Computed values

We ran r2SCAN+U on Ni3MnO4 (I4/mmm) and found that its cell volume V is 153.4 Å³ and its number of formula units Z is 2. We ran PET-OMat-S (machine-learned potential) on pyrite-type GeN<sub>2</sub> (Pa-3, cubic) and found that its cell volume V (12 atoms) is 106.6 Å³ and its volume per atom is 8.883 Å³. When Cs4MgSe3 (P-1) is calculated with r2SCAN+rVV10, the cell volume V (16 atoms) is 600.5 Å³ and the volume per atom is 37.53 Å³. When ZrOs<sub>2</sub>Sn (Fm-3m, cubic) is calculated with PET-OMat-S (machine-learned potential), the cell volume V (Z = 4) is 276.0 Å³.